First-principles data

WC run on Co2B in I4/mcm finished: magnetic moment per atom = 0.64 μB/atom; vs experiment: saturation moment per atom 0.507 μB (printed per 3d atom)
r2SCAN meta-GGA run on In2AlF9 in P321 finished: Fröhlich α (electrons) = 4.25, conduction-band polaron binding energy = 210 meV, polaronic electron mass = 1.5 m_0, average longitudinal optical (LO) phonon energy = 46 meV
DFT-LDA run on Hf2TiSe4Te2 in P3m1, shear strain of +4.5% between the [11-20] and [0001] directions finished: average DOS within approximately ±0.2 eV of the Fermi level = 0.270 states/eV per atom
r²SCAN+D3(BJ) run on HfZrTaTe4Se2 in Cm finished: average DOS within approximately ±0.4 eV of the Fermi level = 0.380 states/eV per atom, mixing energy relative to HfZrTaTe6 and HfZrTaSe6 in the Cm structure = 0.872 meV per atom
r2SCAN meta-GGA run on LaPd4Ga2 in P42/mnm finished: Pd quadrupolar coupling magnitude = 69.0 MHz, highest Pd NQR frequency = 20.5 MHz, Ga-site Vzz = 6.17 ×10²¹ V/m², asymmetry parameter of the electric field gradient at Ga = 0.08, Ga quadrupolar coupling magnitude = 25.5 MHz, highest Ga NQR frequency = 12.8 MHz
HSE06+D3 run on Cu3ScAl2Se6 in C2 finished: ρ_calc = 4.728 g/cm3, mean nearest-neighbour distance = 2.448 Å, a-axis lattice constant = 12.34 Å, b-axis length = 5.714 Å, unit-cell parameter c = 7.930 Å, lattice parameter β (conventional cell) = 106.5 degrees
r2SCAN meta-GGA run on double perovskite LiPr2IrO6 finished: mean Bader basin volume V_Bader of Li = 2.9 Å3, mean Bader basin volume V_Bader of Pr = 16.5 Å3, mean Bader basin volume V_Bader of Ir = 10.9 Å3, mean Bader basin volume V_Bader of O = 12.5 Å3
r2SCAN meta-GGA run on LiSr3As2H in Pnma finished: root-mean-square displacement of Li along one axis at 0 K = 0.088 Å, root-mean-square displacement of Sr along one axis at 0 K = 0.045 Å, root-mean-square displacement of As along one axis at 0 K = 0.045 Å, root-mean-square displacement of H along one axis at 0 K = 0.145 Å